Calculated properties

Within r²SCAN, LuPa₂Sc₂Pt₅ in No. 11 is found to have a ρ of 13.79 g/cm^3, an E_hull (compound itself excluded from the hull) of -10 meV per atom, an atomisation energy per atom of 6.59 eV atom⁻¹ and a DOS(E_F) of 0.69 per eV per atom.
Within r²SCAN, LiBeN in No. 14 is found to have a theoretical bandgap energy of 3.2 eV.
Within a calculation of effective masses (r²SCAN on HSE06's structure, without spin-orbit coupling), Ca₆Ge₂Se₃S₅ in No. 6 (remark: or more) is found to have a largest principal value of the conduction-band effective mass tensor of 50 m_0, a largest principal effective mass of holes of 50 m_0 and a largest r²SCAN effective mass of either carrier type along any direction of 50 m_0.
Within r²SCAN, La₂NiFeO₆ in No. 12 is found to have a volume per atom of 12 Å3/atom.
RhPS₄ in No. 12 was studied in r²SCAN+D4, where its static dielectric constant κ equals 10.
Within PBEsol, La₂PtSe₄ in No. 122 is found to have a ρ of 6.36 g/cm^3.
Within r²SCAN+rVV10, Hg3PCl3 in P-3m1 is found to have a static dielectric constant κ of 18.
Within r²SCAN+U, Pb₄Fe₃O₈ in No. 38 is found to have a volume per atom of 15 Å3/atom.